Computed values

| compound | space group | system | method | remark | result |
|---|---|---|---|---|---|
| Ti₂AlSi₃ | Amm2, No. 38 | (113) facet, slab: large | DFT (r2SCAN) | - | E_ads(H) from r2SCAN -0.44 eV |
| FeVO₄-IV | - | double counting: following, bands: pbesol, kelvin: 600, wavelength: 633 | PBEsol+DMFT at 600 K with no U on the anions, paramagnetic, at long wavelengths | - | zero-frequency electronic refractive index n(0) within DMFT 2.88 |
| Fe3Si | Fm-3m | In substituting for Si, 25% In | WC | - | density of states N(E) averaged over approximately EF ± 0.4 eV 0.933 states/eV per atom; spin polarization P close to the Fermi level -0.28 %; net spin magnetic moment per cell 20.52 μ_B; largest atomic spin magnetic moment 2.548 μ_B |
| Fm3̄m Pd(111)/R3̄m MgB₉N(0001) | - | - | r²SCAN+rVV10 with HSE06 band edges | this method failed a lab check: a barrier's change between two metals on one substrate | ΦBn 1.24 eV; ΦBp 1.11 eV |